Ga4Sb3As [Cm] was studied in DFT (PBEsol), where its conventional cell volume (16 atoms) equals 432.1 Å³. Within DFT (PBEsol), RhRu3 [R-3m] is found to have a conventional cell volume (hexagonal axes, 12 atoms) of 160.7 Å³. NbNi2 [Fd-3m] was studied in r2SCAN+rVV10, where its conventional cell volume equals 302.5 Å³ and its number of formula units Z equals 8. Within r2SCAN+D3(BJ), Br4Cl2IrLi2 [P-1] is found to have a conventional cell volume of 205.0 Å³ and a number of atoms in the cell of 9.